First-principles data

Calculations on Ca₂NiZn₂P₃ (space group P6₃/mmc) with r2SCAN yield a unit cell volume of 295.0 Å³, a number of atoms in the cell of 16 and a volume per atom of 18.44 Å³.
With r²SCAN+rVV10, we obtain for Cs₂BaCdI₆ (space group Fm-3m) a unit-cell volume of 1961 Å³ and a number of atoms in the cell of 40.
With PBE, we obtain for LiCa₂AlSn₂ (space group Pmc2₁) a volume of the conventional unit cell of 301.2 Å³, a number of atoms in the cell of 12 and a volume per atom of 25.10 Å³.
With PBEsol, we obtain for In₃Al₂As₂Sb₃ (space group R3m) a unit-cell volume (hexagonal axes) of 890.6 Å³, a number of atoms in the cell of 30 and a volume per atom of 29.69 Å³.
Calculations on KO₃Br (space group R3m) with PBEsol yield a unit cell volume (hexagonal axes, 15 atoms) of 249.7 Å³.
With optB88-vdW, we obtain for CuSbPCl (space group P3m1) a cell volume of 86.96 Å³ and a number of formula units Z of 1.
With PBEsol, we obtain for SnS2 (space group I-42d) a unit-cell volume (12 atoms) of 330.2 Å³.
With HSE06, we obtain for RuPd₂Al₃ (space group P4/mmm) a unit cell volume (6 atoms) of 82.64 Å³.
With r2SCAN, we obtain for magnesium silicofluoride (MgSiF₆) (space group Fm-3m) a volume of the unit cell of 391.4 Å³ and a number of atoms in the cell of 32.
Calculations on B2 LaMg (space group Pm-3m) with PET-MAD-S 1.6 (machine-learned potential) yield a unit-cell volume of 63.15 Å³ and a number of formula units Z of 1.
With SevenNet-l3i5 (machine-learned potential), we obtain for LuNi₅ (space group P6/mmm) a conventional cell volume (Z = 1) of 79.25 Å³.
Calculations on barium pernitride (BaN₂) (space group C2/c) with r²SCAN-L yield a cell volume V (Z = 4) of 219.9 Å³ and a volume per atom of 18.33 Å³.
Calculations on Co₃V₈O₂₄ (space group P-1) with r²SCAN+U yield a cell volume V (35 atoms) of 397.9 Å³.
Calculations on Ti3RuGa2Ge3 (space group Pnma) with r2SCAN yield a cell volume V of 561.2 Å³ and a number of formula units Z of 4.
With rev-vdW-DF2, we obtain for ordered WS₀.₅Se₁.₅ (space group C2/m) a volume of the unit cell (24 atoms) of 480.0 Å³.
Calculations on UFeAl (space group P-62m) with r2SCAN (remark: doubtful) yield a unit-cell volume of 154.2 Å³ and a number of atoms in the cell of 9.
Calculations on antimonselite (antimony(III) selenide) with MACE-MPA-0+D3(BJ) (machine-learned potential) yield a conventional cell volume of 547.5 Å³ and a number of atoms in the cell of 20.
Calculations on Li₂SnGeBr₆ (space group R3) with r2SCAN (remark: doubtful: this method may have relaxed the cell to another structure than the given one) yield a unit cell volume (hexagonal axes) of 900.6 Å³ and a number of formula units Z of 3.
Calculations on Mg₄As₂S (space group P-6m2) with revPBE+D3(BJ) yield a unit cell volume (7 atoms) of 180.5 Å³.
Calculations on Fr₄BiAsP₄ (space group Fmm2) with PBEsol yield a unit cell volume (Z = 4) of 1584 Å³.
Calculations on ordered Cd₀.₂₅Zn₀.₇₅Se (space group P3m1) with r²SCAN+D3(BJ) yield a conventional cell volume of 190.2 Å³, a number of atoms in the cell of 8 and a volume per atom of 23.78 Å³.
With PBEsol+SOC, we obtain for YScIrZn (space group F-43m) a cell volume of 299.1 Å³ and a number of formula units Z of 4.
With PBE, we obtain for ordered Mg₀.₅Cd₀.₅Te (space group P3m1) a unit cell volume (4 atoms) of 141.5 Å³ and a volume per atom of 35.37 Å³.
Calculations on HfPt₇Cu (space group P312) with r2SCAN yield a unit cell volume of 138.1 Å³ and a number of atoms in the cell of 9.